crystal & space group & system & functional & result \\
\hline
tetragonal AlGaAs2(112) [zincblende (110)] with a cubic RbF(100) overlayer, lattice match 3 & - & - & r²SCAN+rVV10 & work of separation per unit area 0.173 J/m^2; minimum atom–atom distance between film and substrate 3.46 Å; interface dipole (ID) -0.260 eV \\
CaIn2Sn2 & P-3m1, trigonal & on the lattice of CaIn2Ge2 & DFT (r2SCAN) & density of states within about 0.2 eV of the Fermi energy 0.142 states/eV per atom; ħω_p (directional average) 2.741 eV; intraband plasma energy for polarisation parallel to the basal plane 3.031 eV; c-axis Drude plasma frequency 2.041 eV; direction-averaged resistivity scaling figure of merit (ρ0λ) 50.51 10⁻¹⁶ Ω m²; (ρλ)_ab 41.61 10⁻¹⁶ Ω m² \\
Pt3CuSi6 & R-3m, rhombohedral & - & MACE-MPA-0 (machine-learned potential) & elastic constant C44 20.88 GPa; Poisson's ratio (Voigt–Reuss–Hill average) 0.416; longitudinal sound velocity vl (polycrystalline) 4.317 km s⁻¹; aggregate shear-wave velocity VS 1.640 km s⁻¹; Debye temperature from elastic wave velocities 220.4 K \\
AgNb2PS10(100) surface & C2/c, monoclinic & S-terminated, with Ag beneath, from the bulk band edges & r²SCAN+rVV10 & surface EA 3.97 eV \\